Simulation summary

LDA gives PtNi₂Ga [P4/mmm] a magnetic moment per formula unit of 0.51 μB.
SCAN gives rock-salt CrN [Fm-3m] (remark: not the ground state) a magnetic moment per formula unit of 2.95 μB.
r2SCAN predicts that LiHg2CdF8 [P-1] has a magnetic moment per formula unit of 1.00 μB.
r2SCAN gives Li₃BiO₃ [R3̄] a magnetic moment per formula unit of 0.00 μB.
r2SCAN gives ZrAl₂ [Fd3̄m] a magnetic moment per formula unit of 0.00 μB.
r2SCAN predicts that Sr₃V₂O₃S₄ [P6₃] has a magnetic moment per formula unit of 2.00 μB.
r2SCAN predicts that Fe2(NH3)2S3 [R32] has a magnetic moment per formula unit of 0.00 μB.
r2SCAN predicts that Be₂BPN₄ [I4̄] has a magnetic moment per formula unit of 0.00 μB.
PBE gives CoAl [P213] a magnetic moment per formula unit of 0.00 μB.
r2SCAN predicts that ScIn₃O₆ [R3̄] has a magnetic moment per formula unit of 0.00 μB.
r²SCAN+rVV10 predicts that SiOS₃ [I4̄] has a magnetic moment per formula unit of 0.00 μB.
r²SCAN+rVV10 predicts that Cd₄MnTeSe₄ [I4̄] has a magnetic moment per formula unit of 0.00 μB.
r2SCAN predicts that Sn₂O₃ [P2₁/c] has a magnetic moment per formula unit of 0.00 μB.
PBEsol predicts that LiCa3N [R3m] has a magnetic moment per formula unit of 0.00 μB.
PBE gives CuFeSeTe [R3m] (remark: another spin order may be lower) a magnetic moment per formula unit of 2.86 μB.
r²SCAN+rVV10 predicts that Tl4CaTe3 [I4/mcm] has a magnetic moment per formula unit of 0.00 μB.
HSE06 gives Ba₂MnO₃ [Immm] (remark: another spin order may be lower) a magnetic moment per formula unit of 3.54 μB.
PBE gives Heusler Ni₂MnSn a magnetic moment per formula unit of 4.09 μB.
r2SCAN predicts that wurtzite LiBr [P63mc] has a magnetic moment per formula unit of 0.00 μB.
PBE predicts that WOsB4 [Pmma] has a magnetic moment per formula unit of 0.00 μB.
r2SCAN gives CoRh₅Ir₆ [Immm] a magnetic moment per formula unit of 0.00 μB.
r2SCAN gives B1 GdN a magnetic moment per formula unit of 7.0 μB.
r2SCAN predicts that KFeTi2O6 [Imm2] has a magnetic moment per formula unit of 0.00 μB.
r2SCAN gives ZrWTc2 [Fm-3m] a magnetic moment per formula unit of 0.00 μB.